Simulation summary

Calculations on tetragonal Bi4Pd3Ca2 (I4/mmm) with r2SCAN+rVV10 yield an intraband plasma frequency of 3.78 eV, a Fermi velocity vF (rms) of 5.82 ×10⁵ m/s, a λ × ρ0 of 21.9 ×10⁻¹⁶ Ω m², a minimum unscreened plasma frequency of 1.43 eV, an ωp,max of 4.52 eV and a product of bulk resistivity and mean free path (ρ0λ) along the optimal axis of 15.6 ×10⁻¹⁶ Ω m². Calculations on a dilute Sn solute in Zr2Ga3 (Fdd2) with DFT (r2SCAN) (remark: it replaces Ga; with a chemical potential of -0.53 eV for the replaced atom) yield a solution energy referenced to the solute's elemental chemical potential of 0.01 eV. Calculations on CoAsS (Pmn21) with DFT (r2SCAN) yield an occupation n_3d per Co atom of 7.8, a barycentre of the filled part of the Co 3d band referenced to the valence band edge Ev of -2.35 eV, an occupation n_4s per As atom of 1.7, a barycentre of the filled part of the As 4s band referenced to the valence band edge Ev of -11.45 eV, an occupation n_4p per As atom of 3.3 and a barycentre of the filled part of the As 4p band referenced to the valence band edge Ev of -4.21 eV. With r2SCAN+rVV10 shifted to the HSE06 gap, we obtain for Fr2PoBr4Cl2 (I4/mmm) a RI (long-wavelength limit) of 2.06, an electronic contribution to the dielectric constant of 4.23, a refractive index at a wavelength of 589 nm of 2.16, a birefringence Δn at long wavelengths of 0.120, an optical anisotropy Δn (589 nm) of 0.170 and an Abbe no. of 12. With r2SCAN+rVV10, we obtain for triclinic C10H10Cl6CoN2 (P-1) an electron band mass of 17.00 m₀. Calculations on cubic YbCsCl3 (Pm-3m) with r2SCAN+rVV10 yield a shear modulus of 17.9 GPa, a modulus of elasticity of 45.0 GPa, a Poisson's ratio (μ) of 0.26, a crystal density of 4.44 g/cm3, a bulk modulus of elasticity of 30.8 GPa and an A^U of 1.2. Calculations on LaRhGa4Ge2 (P4/mmm) with DFT (r2SCAN) yield an occupation n_4p per Ge atom of 2.7 and a band center ε_4p − EF of occupied Ge states of -3.89 eV. With DFT (r2SCAN), we obtain for FeCuP (P4/nmm) a Re(ε) at 633 nm of -0.57 and an imaginary part of the dielectric function at 633 nm of 27. With DFT (r2SCAN), we obtain for tetragonal Ag4MgBa5 (P4/mmm) a volume of 35 Å3/atom. With DFT (r2SCAN), we obtain for monoclinic AmCs2O2F4 (C2/m) a zz component of the Cs electric-field-gradient tensor in its principal axis system of -3.44 ×10²¹ V/m², an EFG asymmetry (Cs) of 0.74, a modulus of the cesium nuclear quadrupole coupling e²Qq/h of 0.286 MHz, a highest pure quadrupole resonance frequency of cesium of 0.058 MHz, a zz component of the O electric-field-gradient tensor in its principal axis system of 4.32 ×10²¹ V/m² and an EFG asymmetry (O) of 0.21. With r2SCAN+rVV10, we obtain for CrB-type AlZr a bandwidth of hyperbolic dispersion of 0.00 eV, a CIE 1976 a,b chroma of 3, a CIELAB L* of 74, an a* (CIE 1976 L*a*b*) of 2, a CIE 1976 colour parameter b* of 2 and a minimum ħω_p over polarizations of 3.31 eV. Calculations on hexagonal SnNbHfC (P6_3mc) with DFT (r2SCAN) yield a band center ε_5p − EF of occupied Sn states of -3.68 eV, an occupation n_2p per C atom of 3.2 and a band center ε_2p − EF of occupied C states of -4.36 eV. With DFT (r2SCAN), we obtain for tetragonal ordered MgIn0.75Al0.25 (P4/mmm) a L* value of 92, a redness (a*) of -2, a colour coordinate b* of -5 and a chroma (C*ab) of 5. With r2SCAN+rVV10, we obtain for monoclinic La2AsN (P2/c) a K/G of 1.79, a P-wave velocity VP of 3.95 km/s, a vt of 2.23 km/s, an average speed of sound of 2.49 km/s, a Debye temperature of 252 K and a minimum lattice thermal conductivity of 0.54 W/(m K). Calculations on monoclinic AgLiF4 (C2/m) with r2SCAN with spin–orbit coupling yield a valence-band spin splitting of 0.00 meV, a valence-band spin-splitting strength αv of 0.00 eV Å, a conduction-band spin splitting of 0.00 meV and a spin-splitting parameter α of the conduction band of 0.00 eV Å. With DFT (r2SCAN), we obtain for Yb5Ni4Ge10 (P4/mbm) a volume of 18 Å3/atom. Calculations on rhombohedral dithallium trioxide (R-3c) with DFT (r2SCAN) yield a shear modulus of 36 GPa and a modulus of elasticity of 100 GPa. Calculations on cubic MnMg6S8 (Fm-3m) (300 K) with DFT (r2SCAN) yield a lattice contribution to the thermal conductivity of 6.0 W/(m K), a lattice thermal conductivity κ_pure of isotopically pure material of 6.2 W/(m K), a κph with boundary scattering for 100 nm grains of 4.3 W/(m K), a lattice thermal diffusivity of 3.0 mm²/s, a constant-volume heat capacity of 2.02 MJ/(m³ K) and a heat-capacity-weighted anharmonic phonon linewidth as a percentage of frequency of 1.3. With r2SCAN+rVV10, we obtain for orthorhombic C8H12MnN2O4S (Pmc2_1) a modulus of the manganese nuclear quadrupole coupling e²Qq/h of 19.4 MHz, a highest pure quadrupole resonance frequency of manganese of 5.31 MHz, a zz component of the S electric-field-gradient tensor in its principal axis system of 0.82 ×10²¹ V/m², an EFG asymmetry (S) of 0.57, a modulus of the sulfur nuclear quadrupole coupling e²Qq/h of 1.37 MHz and a highest pure quadrupole resonance frequency of sulfur of 0.724 MHz. With r2SCAN+rVV10, we obtain for tetragonal GeO2 (101) covered by trigonal BeF2 (10-10) an interface separation energy of 1.98 J m-2 and a minimum distance across the interface d_min of 1.59 Å. With DFT (r2SCAN), we obtain for orthorhombic caesium arsenate (Pnma) a centre of the most intense infrared absorption band of 778 cm-1, a band strength A of the most intense IR absorption of 586 km/mol, a total intensity of the IR-active modes of 2930 km/mol and a highest polar longitudinal optical phonon frequency of 816 cm-1. With DFT (r2SCAN), we obtain for a neutral B interstitial in La2Nb2O5S2 (I4/mmm) (33-atom cell) a maximum host-atom displacement Δr_max of 1.004 Å. With r2SCAN with HSE06 band edges, we obtain for a missing Mg atom in tetragonal Ga2MgSiAs4 (I-42m) (optimal growth conditions for forming the defect) a formation energy for EF in the middle of the band gap of 1.63 eV. With DFT (r2SCAN), we obtain for tetragonal Fe5As4 (I4/m) a Curie temperature TC of 779 K, a mean-field estimate of the ordering temperature of 1440 K, a Weiss temperature θW of 1360 K and a magnon bandwidth W of 711 meV.